According to HSE06 + spin-orbit coupling, orthorhombic Ag<sub>2</sub>GeSiTe<sub>4</sub> [Fmm2] has an intrinsic carrier concentration at room temperature of 1.8e+15 per cm³, an intrinsic carrier concentration at 600 K of 3.1e+17 per cm³ and an intrinsic carrier concentration at 900 K of 2.6e+18 per cm³.

At the r2SCAN + spin-orbit coupling level, tetragonal HoAgTe<sub>2</sub> [P-42<sub>1</sub>m] (remark: The undoped crystal's own electrons and holes change the coefficient by 10 μV/K or more up to 10¹⁸ per cm³ at 900 K, and the second set's often at heavier doping and lower temperature too. Those values hang on the gap, and on giving electrons and holes the same relaxation time. r2SCAN usually makes a gap too narrow. In the DFT code and without spin-orbit coupling, HSE06 gives these bands a gap of 1.42 eV) shows an intrinsic carrier concentration at 600 K of 2.4e+15 per cm³ and an intrinsic carrier concentration at 900 K of 1.5e+17 per cm³.

At the HSE06 + spin-orbit coupling level, monoclinic Pd<sub>3</sub>Bi<sub>2</sub>Se<sub>2</sub> [C2/m] shows an intrinsic carrier concentration at room temperature of 1.4e+21 per cm³, an intrinsic carrier concentration at 600 K of 1.5e+21 per cm³ and an intrinsic carrier concentration at 900 K of 1.5e+21 per cm³.

At the r2SCAN + spin-orbit coupling level, BaLaAuTe2Se [Cmcm] (remark: The undoped crystal's own electrons and holes change the coefficient by 10 μV/K or more up to 10¹⁸ per cm³ at 900 K, and the second set's often at heavier doping and lower temperature too. Those values hang on the gap, and on giving electrons and holes the same relaxation time. r2SCAN usually makes a gap too narrow. HSE06 gives these bands a gap of 1.31 eV) shows an intrinsic carrier concentration at 600 K of 1.1e+15 per cm³ and an intrinsic carrier concentration at 900 K of 8.6e+16 per cm³.

At the r2SCAN + spin-orbit coupling level, hexagonal HgP<sub>2</sub> [P6<sub>3</sub>/mmc] (remark: The undoped crystal's own electrons and holes change the coefficient by 10 μV/K or more up to 10¹⁹ per cm³ at 600 K and up to 10²⁰ at 900 K, and the second set's often at heavier doping and lower temperature too. Those values, of which some even have their sign reversed, hang on the gap, and on giving electrons and holes the same relaxation time. r2SCAN usually makes a gap too narrow. HSE06 gives these bands a gap of 0.27 eV) shows an intrinsic carrier concentration at room temperature of 1e+16 per cm³, an intrinsic carrier concentration at 600 K of 1.3e+18 per cm³ and an intrinsic carrier concentration at 900 K of 1e+19 per cm³.

According to r2SCAN + spin-orbit coupling, monoclinic Bi<sub>3</sub>AsTe<sub>3</sub> [P2<sub>1</sub>/m] (remark: The undoped crystal's own electrons and holes change the coefficient by 10 μV/K or more up to 10²⁰ per cm³ at 300 K, up to 10²¹ at 600 K and up to 10²¹ at 900 K, and the second set's often at heavier doping and lower temperature too. Those values, of which some even have their sign reversed, hang on the overlap, and on giving electrons and holes the same relaxation time. r2SCAN can close a real gap. HSE06 gives these bands no gap) has an intrinsic carrier concentration at room temperature of 7e+19 per cm³, an intrinsic carrier concentration at 600 K of 1.5e+20 per cm³ and an intrinsic carrier concentration at 900 K of 2.8e+20 per cm³.

According to HSE06 + spin-orbit coupling, orthorhombic ordered BaTe<sub>0.5</sub>Se<sub>1.5</sub> [Immm] has an intrinsic carrier concentration at room temperature of 8.2e+20 per cm³, an intrinsic carrier concentration at 600 K of 8.2e+20 per cm³ and an intrinsic carrier concentration at 900 K of 8.3e+20 per cm³.

According to r2SCAN + spin-orbit coupling, Cu2In2SiS6 [Cc] (remark: The undoped crystal's own electrons and holes change the coefficient by 10 μV/K or more up to 10¹⁸ per cm³ at 600 K and up to 10¹⁹ at 900 K, and the second set's often at heavier doping and lower temperature too. Those values, of which some even have their sign reversed, hang on the gap, and on giving electrons and holes the same relaxation time. r2SCAN usually makes a gap too narrow. HSE06 gives these bands a gap of 1.69 eV) has an intrinsic carrier concentration at 600 K of 3.3e+16 per cm³ and an intrinsic carrier concentration at 900 K of 8.7e+17 per cm³.

At the r2SCAN + spin-orbit coupling level, orthorhombic Ag<sub>2</sub>O<sub>3</sub> [Fdd2] (remark: The undoped crystal's own electrons and holes change the coefficient by 10 μV/K or more up to 10¹⁹ per cm³ at 600 K and up to 10²⁰ at 900 K, and the second set's often at heavier doping and lower temperature too. Those values, of which some even have their sign reversed, hang on the gap, and on giving electrons and holes the same relaxation time. r2SCAN usually makes a gap too narrow. HSE06 gives these bands a gap of 1.71 eV) shows an intrinsic carrier concentration at 600 K of 7.2e+17 per cm³ and an intrinsic carrier concentration at 900 K of 1.4e+19 per cm³.

At the HSE06 + spin-orbit coupling level, monoclinic Ba<sub>3</sub>Ta<sub>2</sub>S<sub>8</sub> [P2/m] shows an intrinsic carrier concentration at 900 K of 1.8e+16 per cm³.

According to r2SCAN + spin-orbit coupling, tetragonal CdZnSn<sub>2</sub>Sb<sub>4</sub> [I-4] (remark: The undoped crystal's own electrons and holes change the coefficient by 10 μV/K or more up to 10¹⁹ per cm³ at 300 K, up to 10¹⁹ at 600 K and up to 10²⁰ at 900 K, and the second set's often at heavier doping and lower temperature too. Those values, of which some even have their sign reversed, hang on the gap, and on giving electrons and holes the same relaxation time. r2SCAN usually makes a gap too narrow) has an intrinsic carrier concentration at room temperature of 6.6e+17 per cm³, an intrinsic carrier concentration at 600 K of 5e+18 per cm³ and an intrinsic carrier concentration at 900 K of 1.5e+19 per cm³.

According to r2SCAN + spin-orbit coupling, cubic Sr<sub>2</sub>AuAs [Fm-3m] (remark: The undoped crystal's own electrons and holes change the coefficient by 10 μV/K or more up to 10¹⁸ per cm³ at 600 K and up to 10¹⁹ at 900 K, and the second set's often at heavier doping and lower temperature too. Those values hang on the gap, and on giving electrons and holes the same relaxation time. r2SCAN usually makes a gap too narrow. HSE06 gives these bands a gap of 0.72 eV) has an intrinsic carrier concentration at 600 K of 1.2e+17 per cm³ and an intrinsic carrier concentration at 900 K of 2.4e+18 per cm³.

At the HSE06 + spin-orbit coupling level, monoclinic ordered BaTe<sub>0.5</sub>Se<sub>2.5</sub> [Cm] shows an intrinsic carrier concentration at 600 K of 2.7e+15 per cm³ and an intrinsic carrier concentration at 900 K of 1.6e+17 per cm³.

At the r2SCAN + spin-orbit coupling level, C7H4N3OTl [P-1] (remark: The holes are so heavy that they may hop rather than move in bands, which the calculation assumes) shows an intrinsic carrier concentration at 900 K of 3.6e+15 per cm³.